Computed values

1. YBO3 (Pnma): DFT (r2SCAN) conventional cell volume 240.2 Å³, number of formula units Z 4
2. HgS (P42/mnm): DFT (r2SCAN) conventional cell volume (Z = 4) 219.9 Å³
3. Al4GeC2 (C2/m): DFT (r2SCAN) conventional cell volume (Z = 4) 431.8 Å³
4. Cu2BrI (P3m1): GFN1-xTB (tight binding) conventional cell volume (4 atoms) 109.1 Å³, volume per atom 27.28 Å³
5. InGaN2 (P-6m2): SCAN conventional cell volume (4 atoms) 52.57 Å³
6. Cu4ZrS4 (P-42m): HSE06+D3 conventional cell volume 166.0 Å³, number of formula units Z 1, volume per atom 18.44 Å³
7. LaSiO (R-3m): r²SCANh conventional cell volume (hexagonal axes) 361.6 Å³, number of formula units Z 6
8. cubic PbZrO3 (Pm-3m): revTPSS conventional cell volume 71.90 Å³, number of formula units Z 1, volume per atom 14.38 Å³
9. MgAgAs-type ErNiSb: DFT (r2SCAN) conventional cell volume 247.1 Å³, number of atoms in the cell 12
10. La2Ni2Au (Cmmm): DFT (r2SCAN) conventional cell volume 213.9 Å³, number of atoms in the cell 10, volume per atom 21.39 Å³
11. TiPtSi (F-43m): PET-OMAD-S (machine-learned potential) conventional cell volume (Z = 4) 199.3 Å³
12. GaAsSe3 (Cmc21): rev-vdW-DF2 conventional cell volume 460.2 Å³, number of formula units Z 4